First-principles data

| Compound | Space group | Method | Result |
|---|---|---|---|
| YAl7N8 | Cm | Boltzmann equation in r²SCAN | lattice thermal conductivity anisotropy ratio κ_max/κ_min at room temperature (BTE, r2SCAN) 1.10; lattice thermal conductivity along the least conductive direction at room temperature (r2SCAN) 39.1 W/(m K); r2SCAN BTE mode-averaged phonon linewidth normalized by frequency at room temperature 0.40 %; orientation-averaged phonon thermal conductivity at room temperature from r²SCAN Boltzmann transport calculations 41.01 W/(m K) |
| triclinic SrAu₂SiS₃Se | P1, No. 1 | HSE06 hybrid DFT | min. optical phonon freq. at Γ (imag. as negative) 33.08 1/cm |
| monoclinic CH₇N₇O₄ | Pc, No. 7 | HISS | calculated E_gap 4.50 eV |
| FrF2 | I4/mmm | r2SCAN meta-GGA | max. atomic-sphere spin moment m_s 0.47 μ_B |
| tetragonal LaY₅Al₄ | P4/mmm, No. 123 | r2SCAN meta-GGA | La 5d electron count per atom (filled states) 2.5; barycentre of the filled part of the La 5d band referenced to the Fermi energy -0.94 eV; La 4f electron count per atom (filled states) 0.1; barycentre of the filled part of the La 4f band referenced to the Fermi energy -0.51 eV; Y 4d electron count per atom (filled states) 2.1; barycentre of the filled part of the Y 4d band referenced to the Fermi energy -1.87 eV |
| trigonal Hf₆O | P3̄1m, No. 162 | r²SCAN-L | atomic volume 19.4 Å^3/atom |
| tetragonal CsInCl₃ | I4/m, No. 87 | SCAN | atomic volume 32.0 Å^3/atom |
| CsCaCrF6 | Imma | HSE06 hybrid DFT | highest Cr on-site moment magnitude within atom-centered spheres 2.42 μ_B |